Simulation summary

SrCu₂O₄ [#88]
functional: MACE-MPA-0 (machine-learned potential)
volume of the unit cell: 352.1 Å³
number of formula units Z: 4

Ba₃Zn₂Pb₂Ge₂ [#8]
functional: DFT-PBEsol
volume of the unit cell: 539.7 Å³
number of formula units Z: 2

Na3RuO3 [Cmcm]
functional: DFT (r2SCAN)
volume of the unit cell (Z = 4): 403.2 Å³
volume per atom: 14.40 Å³

Bi4P2Se3 [P-3m1]
functional: r2SCAN+D3(BJ)
volume of the unit cell (9 atoms): 242.9 Å³

Nd2CuO4 [I4/mmm]
functional: DFT-PBE
volume of the unit cell (Z = 2): 182.5 Å³
volume per atom: 13.04 Å³

RbAuC₂ [#123]
functional: DFT (LDA)
volume of the unit cell (4 atoms): 97.15 Å³
volume per atom: 24.29 Å³

Ba₂Zn₄Bi₃P [#21]
functional: MACE-MPA-0 (machine-learned potential)
remark: doubtful: it relaxed to a cell whose proportions differ from the given one's by over 8%
volume of the unit cell: 535.9 Å³
number of formula units Z: 2

Mg2SeBr2 [R-3m]
functional: HSE06+D3
volume of the unit cell (hexagonal axes, Z = 3): 344.8 Å³

Co₃Pb₂ [#166]
functional: DFT-PBEsol
volume of the unit cell (hexagonal axes, Z = 6): 483.8 Å³
volume per atom: 16.13 Å³

PbSi5C6 [P-4m2]
functional: DFT (r2SCAN)
volume of the unit cell (Z = 1): 137.2 Å³

RbLuF4 [Pnma]
functional: DFT (r2SCAN)
volume of the unit cell: 394.6 Å³
number of formula units Z: 4

AlGa₅PAs₂Sb₃ [#8]
functional: MACE-MPA-0 (machine-learned potential)
volume of the unit cell: 625.3 Å³
number of atoms in the cell: 24